DFT results

compound, symmetry, method, highest phonon energy [meV]
ZnZr3O, No. 63, r²SCAN, 53
Pd3B, No. 62, r²SCAN, 67
RhNdSi3, No. 107, r²SCAN, 51
Rh2Th, No. 194, r²SCAN, 20
1T-PtTe2, -, PBEsol + spin-orbit coupling, 22
AgRuSc2, No. 123, r²SCAN, 36
cubic Laves phase Rh2La, -, r²SCAN, 29
MoPr2C2, No. 136, r²SCAN, 76